Simulation summary

Formula; Space group; Functional; Remark; Result
tetragonal Ta2Co2AlSb; #122; r2SCAN + spin-orbit coupling; The undoped crystal's own electrons and holes change the coefficient by 10 μV/K or more up to 10¹⁹ per cm³ at 900 K, and the second set's often at heavier doping and lower temperature too. Those values hang on the gap, and on giving electrons and holes the same relaxation time. HSE06 gives these bands a gap of 1.31 eV; "S_undoped(600 K) -68 μV K⁻¹; S_undoped(900 K) -176 μV K⁻¹"
rhombohedral La3BiO6(0001); #148; r2SCAN meta-GGA; -; surface ionization energy 3.95 eV